KAg3ZrSe4 (P-43m)
functional: DFT-LDA
lowest zone-centre optic mode frequency (negative when imaginary): 42.08 cm⁻¹

InZnSr3 (Cmcm)
functional: r2SCAN meta-GGA
shortest Sr–In distance: 3.40 angstrom
shortest Sr–Zn distance: 3.40 angstrom

AlPbRh4Sc2 (P4/mmm)
functional: r2SCAN meta-GGA
DOS within ~0.2 eV of E_F: 0.293 states/eV per atom
G_Hill: 78.76 GPa
VRH Young's modulus: 204.1 GPa
C11: 260.6 GPa
C12: 114.3 GPa
C13: 129.6 GPa

ZnCuRh2 (Cm)
functional: r2SCAN meta-GGA
Bader volume averaged over Rh sites: 15.2 Å3
Bader volume averaged over Cu sites: 11.2 Å3
Bader volume averaged over Zn sites: 10.9 Å3

3R-WSe2 (R3m), Se vacancy, site 3a at 0 0 0.25
functional: r2SCAN+rVV10 with HSE06 band edges
zero-phonon line for hole capture in charge state -1: 1.10 eV
Franck–Condon shift for hole capture at charge -1: 0.12 eV
average phonon energy for hole capture in charge state -1: 16 meV
lower bound on the Huang–Rhys factor S for hole capture in charge state -1: 7.2
crossing-point barrier for nonradiative multiphonon hole capture by the center in charge state -1: 2.05 eV
emission maximum assuming radiative hole capture by a center of charge -1: 0.98 eV

Ca2LiGe3 (Pnnm)
functional: r2SCAN meta-GGA
G: 36.2 GPa
elastic modulus (E): 86.9 GPa
ν: 0.20
ρ: 3.78 g/cm^3
inverse volume compressibility: 48.1 GPa
A_U: 0.14

B4 ZnO, Ga on the Zn site (Ga_Zn), in the growth that favours it most
functional: r2SCAN with HSE06 band edges
remark: further charges may be stable
ΔE_f(q = +1) with the Fermi energy at the VBM: -2.51 eV

WRuO6 (P-1)
functional: r2SCAN+rVV10
formation energy: -1.53 eV per atom

ZnBeSeTe (R3m)
functional: B3LYP+SOC
calculated minimum direct band gap: 2.026 eV

IrRb2Cl2F4 (C2/m)
functional: HSE06 hybrid DFT
calculated lowest direct bandgap: 2.22 eV

RhPS (P2_13)
functional: HSE06 hybrid DFT
calculated lowest direct bandgap: 2.49 eV
calculated E_gap with SO coupling: 2.23 eV

BiBa3As (Cmmm)
functional: r2SCAN+rVV10
volume-normalized absorption cross section of a small nanosphere in water (400–700 nm): 11 μm²/μm³
volume-normalized absorption cross section of a small nanosphere in water (700–1350 nm): 2.4 μm²/μm³